DFT results

When SnAgLa (No. 186) is calculated with PET-MAD-S 1.6 (machine-learned potential), the volume of the conventional unit cell is 160.5 Å³ and the number of formula units Z is 2.
When Mo₃Ta₄ (No. 12) is calculated with EAM (force field), the unit cell volume (14 atoms) is 236.7 Å³.
When spinel cadmium indate is calculated with vdW-DF-cx, the unit cell volume (56 atoms) is 797.0 Å³.
We ran r²SCAN on ScIn2Al3Mg3O12 (Cm) and found that its volume of the conventional unit cell is 463.2 Å³ and its number of formula units Z is 2.
When BeCd₃S₄ (No. 31) is calculated with r²SCAN, the conventional cell volume (16 atoms) is 353.1 Å³ and the volume per atom is 22.07 Å³.
We ran MACE-MPA-0 (machine-learned potential) on In2Hf2O7 (C2/m) and found that its volume of the unit cell (22 atoms) is 343.4 Å³.
We ran LDA+U on HfLa₂MgO₆ (No. 148) and found that its volume of the unit cell (hexagonal axes) is 374.9 Å³ and its number of atoms in the cell is 30.
We ran r²SCAN on orthorhombic lanthanum gallate and found that its unit cell volume is 236.4 Å³ and its number of atoms in the cell is 20.
When Ni₄TbP₂ (No. 136) is calculated with r²SCAN, the unit cell volume (Z = 2) is 178.6 Å³.
When Mn₂VSr₃O₉ (No. 166) is calculated with PBE+U, the unit cell volume (hexagonal axes) is 575.1 Å³ and the number of formula units Z is 3.
When uranium(VI) oxide (UO₃) (No. 191) is calculated with r²SCAN, the volume of the conventional unit cell is 54.04 Å³ and the number of atoms in the cell is 4.
When NiIrPd₂Ge₂ (No. 187) is calculated with PET-OMat-S (machine-learned potential), the cell volume (6 atoms) is 86.95 Å³.
When SnNi₆GeSe₈ (No. 44) is calculated with PET-OMat-S (machine-learned potential), the cell volume (32 atoms) is 672.2 Å³.
We ran PBEsol on Ga₇PAs₆ (No. 160) and found that its conventional cell volume (hexagonal axes, 42 atoms) is 935.6 Å³ and its volume per atom is 22.28 Å³.
When AlRhRuNb (No. 99) is calculated with r²SCAN, the cell volume (4 atoms) is 58.17 Å³.
We ran r²SCAN on YTa3C4 (Cmmm) and found that its unit-cell volume (16 atoms) is 192.3 Å³.
We ran r²SCAN on orthorhombic ruthenium diboride and found that its cell volume is 53.82 Å³ and its number of atoms in the cell is 6.
We ran PBE on Mo₃GeSi₅ (No. 8) and found that its unit cell volume (18 atoms) is 249.3 Å³.
When AlGaYN₃ (No. 4) is calculated with PBEsol, the volume of the unit cell is 152.7 Å³, the number of formula units Z is 2 and the volume per atom is 12.72 Å³.
We ran r²SCAN+D4 on Ga₃AlPAsSb₂ (No. 6) and found that its unit cell volume is 198.4 Å³, its number of formula units Z is 1 and its volume per atom is 24.80 Å³.
When Pb₃GeSe₄ (No. 123) is calculated with r²SCAN, the unit cell volume (Z = 1) is 223.1 Å³.
We ran PBEsol on BaAlGaO4 (Cc) and found that its conventional cell volume (28 atoms) is 423.9 Å³ and its volume per atom is 15.14 Å³.
We ran r²SCAN+rVV10 on CrGdAs₃₀Te₁₆Se₃₂ (No. 8) and found that its volume of the conventional unit cell is 4158 Å³ and its number of atoms in the cell is 160.
We ran MACE-MPA-0 (machine-learned potential) on Ni₃Co₄Ag (No. 156) and found that its unit cell volume is 94.93 Å³ and its number of atoms in the cell is 8.
We ran rMS-RPBEl on Y₂Sb (No. 129) and found that its unit-cell volume (6 atoms) is 171.3 Å³.
When Al₆NiRu₅ (No. 123) is calculated with PBEsol, the volume of the unit cell (Z = 1) is 155.6 Å³.
When TaV7 (I4/mmm) is calculated with PBEsol, the cell volume V is 217.1 Å³ and the number of atoms in the cell is 16.
When wurtzite magnesium telluride is calculated with PW91, the cell volume (4 atoms) is 137.1 Å³.
When Co₈H (No. 164) is calculated with r²SCAN, the unit-cell volume (9 atoms) is 87.30 Å³.
When AlIn₄AsSb₄ (No. 160) is calculated with TM, the conventional cell volume (hexagonal axes, 30 atoms) is 959.1 Å³.
We ran MACE-MPA-0 (machine-learned potential) on Zr₂HfPb₃O₉ (No. 65) and found that its unit cell volume is 443.3 Å³ and its number of formula units Z is 2.
We ran PET-MAD-S 1.6 (machine-learned potential) on GST124 (GeSb₂Te₄) (No. 166) and found that its cell volume V (hexagonal axes) is 628.2 Å³, its number of atoms in the cell is 21 and its volume per atom is 29.91 Å³.